First-principles data

## BiCrBPTe6 [P1]
r2SCAN+rVV10 results
density: 5.83 g/cm³
energy relative to the most stable decomposition products: 217 meV atom⁻¹
cohesive energy Ec: 3.18 eV per atom
electronic DOS g(EF): 0.02 per eV per atom

## C15 Ni2Pr
r²SCAN results
avg. Bader charge (Pr): 1.21 e
avg. Bader charge (Ni): -0.61 e

## CaCs2GeI6 [P4/mmm]
r2SCAN+rVV10 results
effective mass of holes in the a–b plane: 0.12 m_0
hole effective mass along the c axis: 7.9 m_0

## C8H20AsLiO4 [C2/c], at 3 GPa
r2SCAN+rVV10 results
maximum local spin moment: 0.759 Bohr magnetons

## InAgLa2Se5 [Cmc21]
r2SCAN+rVV10 results
hole effective mass along the c axis: 0.90 m_0
hole effective mass along the b axis: 1.3 m_0
a-axis hole mass mh,a: 1.7 m_0

## Co7Mn [Fm-3m]
MGGAC results
D(E) averaged from about 0.2 eV below to about 0.2 eV above EF: 0.549 states/eV per atom
spin polarization around the Fermi energy: -51.25 %
maximum local spin moment: 3.352 Bohr magnetons

## Al2V6C [Immm], neutral vanadium monovacancy (14-fold site), 36-atom host supercell, chemical potentials taken from the elemental phases
HSE06 results
remark: doubtful: it includes the strain energy of another functional's geometry
energy of formation: 3.83 eV

## C18H8BrClF2O3 [P-1]
HSE06 results
computed minimum direct band gap: 2.89 eV
computed SOC-corrected band gap: 2.89 eV

## Cu4Pt4Ni5 [I4/m]
r2SCAN with spin–orbit coupling results
theoretical maximum energy product: 24 kJ/m³
spin part of the magnetisation: 0.35 T

## CdCs4As2 [R-3m]
LAK results
electron effective mass: 0.28 m_0

## Tl2CsSbCl6 [R3]
r2SCAN+rVV10 shifted to the HSE06 gap results
refractive index at 589 nm (E ⊥ c): 2.02
refractive index for 589 nm light polarised parallel to the c-axis: 1.96

## CrMnO4 [Cmcm]
HSE06 results
computed bandgap: 1.41 eV

## Ti7ZrN8 [Fm-3m], T/K = 300
r²SCAN results
median heat-carrier MFP: 210 nm
median group velocity of heat-carrying phonons: 5.2 km/s
κ-weighted median phonon relaxation time: 36 ps

## MnFe2Ni [P4/mmm]
vdW-DF-cx results
remark: doubtful: it includes the strain energy of another functional's geometry
formation energy from the elements: -0.01 eV per atom

## BaAl2GeS6 [P1]
r²SCAN results
F_vib including zero-point energy at 50 K: 44 meV atom⁻¹
F_vib including zero-point energy at 100 K: 41 meV atom⁻¹
F_vib including zero-point energy at 200 K: 25 meV atom⁻¹
F_vib including zero-point energy at 600 K: -118 meV atom⁻¹
F_vib including zero-point energy at 1000 K: -333 meV atom⁻¹

## La2Ni4Ga5 [Fmmm]
r²SCAN results
ε2^inter(0.5 eV): 78
ε2^inter(0.75 eV): 43
ε2^inter(1 eV): 26
ε2^inter(1.25 eV): 21
ε2^inter(1.5 eV): 19
ε2^inter(2 eV): 17